DFT results

Ca1 Ga1 Ge1 N1 Sr1 [P2_1/m]; r²SCAN; elastic constant C46 7.9 GPa
Ge2 Li4 N6 Sr3 [C2/m]; r²SCAN; elastic constant C44 52.8 GPa; elastic constant C55 72.7 GPa; elastic constant C66 71.9 GPa; elastic constant C15 -4.6 GPa; elastic constant C25 -5.4 GPa; elastic constant C35 -16.1 GPa